## In2GeS (I-42d, no. 122)
r²SCAN+rVV10 results
Cv(50 K): 36.4 J/(mol K)
Cv(100 K): 65.2 J/(mol K)
Cv(200 K): 88.0 J/(mol K)
Cv(298 K): 94.0 J/(mol K)
Cv(600 K): 98.4 J/(mol K)
Cv(1000 K): 99.2 J/(mol K)